Simulation summary

Calculations on Br in an interstitial position in Hg2Ge2AsP3 (C2, No. 5) with the study of a defect (r2SCAN, against HSE06's band edges) yield a mid-gap defect formation energy in the most favourable chemical-potential limit of 3.03 eV and an interstitial E_f at E_F = E_g/2 (elemental chemical potential) of 1.72 eV.
Calculations on Ga at the Ge position in ZnAgLiGeS4 (Pc, No. 7) with the study of a defect (r2SCAN, against HSE06's band edges, with one trapped carrier's self-interaction removed) yield a mid-gap defect formation energy in the most favourable chemical-potential limit of 0.19 eV.
With the study of a defect (r2SCAN+rVV10, against HSE06's band edges), we obtain for Zr at the Sn position in Sn2ZnMgAs4 (I-4, No. 82) a mid-gap defect formation energy in the most favourable chemical-potential limit of 1.64 eV and a defect formation energy at mid-gap on the lowest-energy site under the most favorable growth conditions of 1.64 eV.
Calculations on H in an interstitial position in BeSiAs2 (Pca2_1, No. 29) with the study of a defect (r2SCAN, against HSE06's band edges) yield a mid-gap defect formation energy in the most favourable chemical-potential limit of 1.90 eV.